Computed values

Q: What does r2SCAN give for hexagonal palladium monotelluride?
A: The cell volume V is 86.90 Å³ and the number of formula units Z is 2.

Task: estimate the HSE06 result for monoclinic TlLaO₃ [No. 11].
Answer: conventional cell volume (10 atoms) 157.0 Å³ and volume per atom 15.70 Å³

Q: What does PBEsol give for Sn2PbSi [R3m]?
A: The unit cell volume (hexagonal axes) is 384.9 Å³ and the number of atoms in the cell is 12.

Q: What does MACE-MPA-0 (machine-learned potential) give for orthorhombic tricopper silicide (Cu₃Si) [No. 47]?
A: The unit cell volume is 48.64 Å³ and the number of atoms in the cell is 4.